Simulation summary

Compound, Symmetry, System, Functional, Result
chalcopyrite MgGeP2, -, biaxially strained by -1% in the (100) plane, HISS+SOC, lowest optical phonon frequency at Γ (imaginary shown as negative) 121.2 1/cm
Pt2NiRu5, I4/mmm, -, DFT (PBEsol), lowest optical phonon frequency at Γ (imaginary shown as negative) 103.1 1/cm
Sn6O, P-31m, -, PET-OMAD-S (machine-learned potential), lowest optical phonon frequency at Γ (imaginary shown as negative) -92.62 1/cm
NbSbP2O10, P4mm, -, r²SCAN+D3(BJ)-ATM, "lowest optical phonon frequency at Γ (imaginary shown as negative) -92.31 1/cm; relative permittivity ε_r (electronic contribution, averaged over directions) 3.690; orientationally averaged refractive index in the long-wavelength limit 1.921; extraordinary minus ordinary refractive index 0.018"